When B20 osmium monosilicide (temperature: 600, bands: hse06, carriers: holes, doping: 19) is calculated with phonons at Γ and the response to a field (r2SCAN), the static permittivity entered in the AMSET transport calculation is 33.0 and the effective polar optical phonon energy is 50 meV.

We ran phonons at Γ and the response to a field (r2SCAN) on CdGa4As4Se (space group #160) and found that its static permittivity entered in the AMSET transport calculation is 13.4 and its effective polar optical phonon energy is 30 meV.

We ran phonons at Γ and the response to a field (r2SCAN) on Ag2GaBTe4 (space group I-4) and found that its static permittivity entered in the AMSET transport calculation is 12.0 and its effective polar optical phonon energy is 19 meV.